Hf1 Mo1 Se5 in No. 107 | PET-OMat-S (machine-learned potential) | cell volume V (Z = 2) 571.7 Å³
tetragonal MnNi$_3$Sn$_8$ in P422 | r2SCAN | cell volume V 233.4 Å³ | number of atoms in the cell 12
monoclinic BN$_3$Zn$_3$ in P2$_1$/c | r2SCAN | cell volume V (Z = 4) 298.5 Å³
triclinic CrSi$_3$ in P$\bar{1}$ | r2SCAN | cell volume V (Z = 2) 102.8 Å³
tetragonal NiPd$_2$V in P4/mmm | HSE06 | cell volume V 53.07 Å³ | number of atoms in the cell 4 | volume per atom 13.27 Å³
orthorhombic WO$_3$ (tungsten trioxide) in Ima2 | r2SCAN | cell volume V 217.8 Å³ | number of atoms in the cell 16 | volume per atom 13.61 Å³
CaAl2Si2-type As$_2$BaCd$_2$ | PBE | cell volume V (Z = 1) 142.2 Å³
Ba2SrLaSe4 in P2/m | r2SCAN+rVV10 | cell volume V 257.0 Å³ | number of atoms in the cell 8
monoclinic Ge$_3$Si$_5$ in Cm | PBEsol | cell volume V 351.7 Å³ | number of formula units Z 2 | volume per atom 21.98 Å³
orthorhombic FeSeO$_4$ (iron(II) selenate) in Cmcm | r2SCAN (remark: not the ground state) | cell volume V (Z = 4) 277.8 Å³ | volume per atom 11.58 Å³
cubic GaMn$_2$Ru in F$\bar{4}$3m | r2SCAN | cell volume V 222.9 Å³ | number of atoms in the cell 16 | volume per atom 13.93 Å³
tetragonal AsO$_8$ScVY in I$\bar{4}$m2 | HSE06 | cell volume V (24 atoms) 298.8 Å³
hexagonal C$_2$PbSi in P6$_3$mc | PBE | cell volume V 114.7 Å³ | number of formula units Z 2 | volume per atom 14.34 Å³
tetragonal AlW in I4$_1$/amd | r2SCAN+D3(BJ)-ATM (remark: doubtful) | cell volume V (8 atoms) 119.3 Å³
monoclinic CoFeNb$_2$ in P2/c | r2SCAN | cell volume V (72 atoms) 1062 Å³
orthorhombic Mo$_2$Si$_6$Ti in C222 | LDA | cell volume V 238.4 Å³ | number of atoms in the cell 18 | volume per atom 13.24 Å³
tetragonal Al$_2$As$_5$In$_3$ in I$\bar{4}$m2 | r2SCAN+D3(BJ)-ATM | cell volume V 516.5 Å³ | number of formula units Z 2
Co5Pd2 in C2/m | EAM (force field) | cell volume V 173.6 Å³ | number of formula units Z 2
monoclinic Hg$_3$Se$_2$Te in Pm | PBEsol | cell volume V 369.9 Å³ | number of atoms in the cell 12
CdHg2 in P6/mmm | rVV10 | cell volume V 77.38 Å³ | number of formula units Z 1
tetragonal Pt$_4$Si in I4$_1$/amd | r2SCAN | cell volume V (Z = 4) 308.8 Å³
LiMoF4 in Cmmm | r2SCAN+U | cell volume V 143.4 Å³ | number of formula units Z 2 | volume per atom 11.95 Å³
monoclinic C$_4$H$_4$N$_8$ in P2$_1$/c | r2SCAN+D3(BJ) | cell volume V (Z = 2) 324.7 Å³
CdZnSi2Sb2P2 in C2 | r2SCAN+SOC | cell volume V 386.8 Å³ | number of formula units Z 2
hexagonal LiMg in P$\bar{6}$m2 | AM05 | cell volume V (Z = 1) 42.48 Å³
monoclinic Ag$_2$CuSn in Pm | PBE | cell volume V (8 atoms) 144.4 Å³ | volume per atom 18.05 Å³
tetragonal Cu$_2$MgZn$_4$ in I4/mmm | vdW-DF2 | cell volume V 231.6 Å³ | number of formula units Z 2 | volume per atom 16.54 Å³
orthorhombic PtRh$_2$V in Ama2 | vdW-DF3-opt2 | cell volume V 221.4 Å³ | number of atoms in the cell 16
tetragonal NpSn$_3$ in P4/mmm | PBEsol | cell volume V (Z = 1) 95.34 Å³
Sc4SSe5 in C2/m | r2SCAN | cell volume V 476.0 Å³ | number of formula units Z 2
hexagonal NbS (niobium monosulfide) in P6$_3$mc | PBE | cell volume V 253.6 Å³ | number of atoms in the cell 16
cubic O$_7$Si$_2$V$_2$ in Fd$\bar{3}$m | PBEsol | cell volume V (Z = 8) 755.7 Å³ | volume per atom 8.587 Å³